First-principles data

3R-MoS$_{2}$ (space group R3m)
functional: r2SCAN+rVV10
Mo RMS displacement per axis at 0 K: 0.032 Å
S RMS displacement per axis at 0 K: 0.044 Å